Calculated properties

According to PET-OMat (a learned potential that was trained on PBE), at its own relaxed structure and not DFT's, δ-NbNi3 has a unit cell volume (Z = 2) of 98.88 Å³ and a volume per atom of 12.36 Å³.

At the DFT-PBEsol level, TiSiO4 (space group No. 65) shows a unit-cell volume (Z = 2) of 110.1 Å³.

According to DFT-r2SCAN, Cs2Li3Br5 (space group No. 12) has a unit cell volume (20 atoms) of 627.2 Å³.

At the DFT-PBEsol level, La5Pt2 (space group No. 15) shows a unit-cell volume (28 atoms) of 833.8 Å³.